cubic Ba$_2$ScSbO$_6$ (space group Fm$\bar{3}$m) by DFT (LDA) -> unit cell volume 532.4 Å³, number of atoms in the cell 40
iridium by DFT-r2SCAN -> unit cell volume (4 atoms) 56.80 Å³
trigonal Be2SSeTe2Zn2 (space group P3m1, trigonal) by DFT-PBEsol -> unit cell volume 172.9 Å³, number of formula units Z 1
tetragonal Cd$_5$S$_3$Te$_2$ (space group I$\bar{4}$m2) by PET-MAD-S 1.6 (machine-learned potential) -> unit cell volume (20 atoms) 578.9 Å³
Hf3Fe (space group Cmcm) by DFT-PBEsol -> unit cell volume 298.8 Å³, number of formula units Z 4
orthorhombic copper cobalt vanadium oxide CuCoVO$_4$ (space group Imma) by r²SCAN+U+rVV10 -> unit cell volume (Z = 4) 293.2 Å³
cubic La$_6$In$_2$BCl (space group Fm$\bar{3}$m) by HSEsol -> unit cell volume (Z = 4) 1253 Å³
CuAu-ordered Ga$_2$PAs by DFT-PBE -> unit cell volume 89.68 Å³, number of formula units Z 1
monoclinic tantalum tungsten sulfide TaWS$_4$ (space group Cm) by PBE+D3(BJ) -> unit cell volume 430.3 Å³, number of formula units Z 4
tetragonal SrTiO3 (space group I4/mcm) by DFT-PBE -> unit cell volume 246.1 Å³, number of atoms in the cell 20, volume per atom 12.31 Å³
monoclinic niobium selenide Nb$_2$Se$_5$ (space group P2$_1$/m) by r²SCAN+rVV10 -> unit cell volume (28 atoms) 628.3 Å³, volume per atom 22.44 Å³
orthorhombic barium gallium tin silicide Ba$_3$Ga$_2$SnSi (space group Imm2) by DFT-r2SCAN -> unit cell volume (14 atoms) 460.0 Å³, volume per atom 32.86 Å³
monoclinic BiSbSeTe$_2$ (space group Pm) by PET-MAD-S 1.6+D3(BJ) (machine-learned potential) -> unit cell volume (Z = 2) 320.9 Å³
orthorhombic calcium nickel silicide CaNiSi$_2$ (space group Cmcm) by DFT-PBE -> unit cell volume 271.4 Å³, number of atoms in the cell 16
B2 YAu (space group Pm-3m) by DFT-PBEsol -> unit cell volume 44.83 Å³, number of formula units Z 1
hexagonal NaCu(CN)$_2$ (space group P6$_3$/mmc) by DFT-r2SCAN -> unit cell volume (12 atoms) 196.8 Å³
orthorhombic Zr$_2$Nb$_2$CB$_3$ (space group Cmmm) by MACE-MPA-0 (machine-learned potential) -> unit cell volume 210.6 Å³, number of atoms in the cell 16
rhombohedral intermetallic Ta$_2$Nb$_5$ (space group R$\bar{3}$m) by PET-MAD-S 1.6 (machine-learned potential) -> unit cell volume (hexagonal axes) 382.9 Å³, number of formula units Z 3, volume per atom 18.23 Å³
Mg6SnO8 (space group Fm-3m) by DFT-r2SCAN -> unit cell volume 622.2 Å³, number of atoms in the cell 60, volume per atom 10.37 Å³
monoclinic scandium chromium tantalum oxide ScCrTaO$_7$ (space group C2/c) by r²SCAN+rVV10 -> unit cell volume (80 atoms) 1034 Å³, volume per atom 12.93 Å³
orthorhombic aluminium fluoride (space group Cmcm) by PET-MAD-S 1.6 (machine-learned potential) -> unit cell volume (48 atoms) 585.6 Å³
tetragonal Cd$_4$ZnSeTe$_4$ (space group I$\bar{4}$m2) by vdW-DF2 -> unit cell volume (20 atoms) 729.4 Å³, volume per atom 36.47 Å³
cubic intermetallic Cu$_4$Sn$_3$Pb$_5$ (space group P$\bar{4}$3m) by PET-OMat-S (machine-learned potential) -> unit cell volume 295.4 Å³, number of atoms in the cell 12
tetragonal Pb$_3$SnS$_2$Se$_2$ (space group P4/mmm) by PET-OMat-S (machine-learned potential) -> unit cell volume 224.8 Å³, number of formula units Z 1
cubic silver difluoride (space group Fm$\bar{3}$m) by DFT (LDA) -> unit cell volume 146.9 Å³, number of atoms in the cell 12
tetragonal gadolinium ruthenium germanide GdRu$_2$Ge$_2$ (space group I4/mmm) by DFT-PBEsol -> unit cell volume (Z = 2) 174.7 Å³, volume per atom 17.47 Å³
CdSnO3 (space group Pnma) by r²SCAN+rVV10 -> unit cell volume 240.2 Å³, number of atoms in the cell 20, volume per atom 12.01 Å³
hexagonal Sc$_4$InN$_2$S (space group P$\bar{6}$m2) by DFT (LDA) -> unit cell volume (Z = 1) 119.9 Å³
cubic lithium yttrium platinum germanide LiYPtGe (space group F$\bar{4}$3m) by DFT-r2SCAN -> unit cell volume 275.0 Å³, number of formula units Z 4
hexagonal intermetallic CaAu$_3$Zn$_3$ (space group P6$_3$/m) by DFT-PBEsol -> unit cell volume (14 atoms) 248.5 Å³
rhombohedral Mn$_4$As$_6$S$_3$ (space group R3m) by DFT-r2SCAN -> unit cell volume (hexagonal axes, 39 atoms) 766.3 Å³
cubic intermetallic MnGa$_4$ (space group Im$\bar{3}$m) by CHGNet 0.3.0 (machine-learned potential) -> unit cell volume 177.8 Å³, number of atoms in the cell 10, volume per atom 17.78 Å³